Computed values

We ran r2SCAN with HSE06 band edges on Zr on La's site in La2WO6 (space group Pmn21) (site 2a at 0 0.04 0) (remark: further charges may be stable) and found that its free-to-bound emission linewidth at 300 K (hole capture in charge state 0) is 0.66 eV.

We ran DFT (r2SCAN) on boron subphosphide (B$_{6}$P) (space group R$\bar{3}$m, no. 166) and found that its √⟨u_c²⟩ of B at 298 K is 0.057 angstrom, its u$_{rms}$,⊥c(B, 298 K) is 0.057 angstrom, its √⟨u_c²⟩ of P at 298 K is 0.054 angstrom and its u$_{rms}$,⊥c(P, 298 K) is 0.047 angstrom.

We ran r2SCAN, harmonic on Zn4InGaO7 (space group P63/mmc) and found that its maximum phonon frequency (r2SCAN) is 679 cm⁻¹, its lowest cell-doubling phonon frequency (r2SCAN, negative if imaginary) is 14 cm⁻¹, its band-edge frequency ratio f$_{upper}$/f$_{lower}$ of the first phononic bandgap calculated with r2SCAN (1 if no gap exists) is 1, its RMS displacement of In along one axis at 0 K (r2SCAN) is 0.033 angstrom, its In phonon band center from r2SCAN is 176 cm⁻¹ and its mean force constant of In (r2SCAN) is 271 N/m.

When a vacancy on the Ga sublattice (V$_\text{Ga}$) in GaAlN$_{2}$ (space group I$\bar{4}$2d, no. 122) is calculated with r2SCAN with HSE06 band edges, the triple acceptor level (−2/−3) above E$_{v}$ is 3.16 eV and the triple acceptor level (−2/−3) below E$_{c}$ is 1.07 eV.

When Cu$_{3}$NbTe$_{3}$S (space group R3m, no. 160) is calculated with r2SCAN + spin-orbit coupling (remark: The undoped crystal's own electrons and holes change the coefficient by 10 μV/K or more up to 10¹⁸ per cm³ at 900 K, and the second set's often at heavier doping and lower temperature too. Those values hang on the gap, and on giving electrons and holes the same relaxation time. r2SCAN usually makes a gap too narrow. HSE06 gives these bands a gap of 1.39 eV), the intrinsic carrier concentration n$_{i}$ at T = 600 K is 6.8e+15 per cm³ and the intrinsic carrier concentration n$_{i}$ at T = 900 K is 3.5e+17 per cm³.

We ran DFT (r2SCAN) on RbCON4H (space group P-1) and found that its average Bader charge of Rb is 0.90 e, its average Bader charge of C is 1.86 e, its average Bader charge of O is -1.32 e, its average Bader charge of N is -0.50 e and its average Bader charge of H is 0.54 e.

We ran r2SCAN+rVV10 shifted to the HSE06 gap on C$_{9}$H$_{12}$Cl$_{2}$N$_{4}$ (space group P$\bar{1}$, no. 2) and found that its refractive index n at 34° from [010] (λ = 589 nm) is 1.60, its refractive index at 589 nm in a direction 13° from the a axis is 1.78 and its principal refractive index at 589 nm (axis inclined 33° to c) is 1.86.

We ran r2SCAN + spin-orbit coupling on electron carriers in Sb$_{2}$SeS$_{2}$ (space group Pnma, no. 62) (remark: The undoped crystal's own electrons and holes change the coefficient by 10 μV/K or more up to 10¹⁸ per cm³ at 600 K and up to 10¹⁹ at 900 K, and the second set's often at heavier doping and lower temperature too. Those values hang on the gap, and on giving electrons and holes the same relaxation time. r2SCAN usually makes a gap too narrow. HSE06 gives these bands a gap of 0.73 eV) and found that its Seebeck coefficient at 300 K and a carrier concentration of 1e+18 cm⁻³ is -526 uV/K, its Seebeck coefficient at 300 K and a carrier concentration of 1e+19 cm⁻³ is -334 uV/K, its Seebeck coefficient at 300 K and a carrier concentration of 1e+20 cm⁻³ is -179 uV/K and its Seebeck coefficient at 300 K and a carrier concentration of 1e+21 cm⁻³ is -41 uV/K.

We ran DFT (r2SCAN) on the Zr$_{3}$GaN(130) surface (space group Cmcm, no. 63) and found that its γ$_{surf}$ is 1.77 J/m².

When Nb$_{6}$MoIr (space group Amm2, no. 38) is calculated with DFT (r2SCAN), the cell volume per atom is 17.0 Å³ per atom.

When CoGa$_{2}$IO$_{8}$ (space group Cmmm, no. 65) is calculated with hybrid DFT (HSE06), the computed smallest direct band-gap energy E$_{g}$,dir is 2.50 eV, the computed band gap in the presence of spin-orbit coupling is 2.24 eV and the computed minimum direct band gap with spin-orbit coupling is 2.50 eV.

We ran r2SCAN with hybrid band edges on the B$_{0.7}$Dy$_{0.3}$O$_{1.5}$/4H-SiC interface (remark: a learned potential made the glass; 4f levels left out) and found that its hole barrier height is 2.578 eV.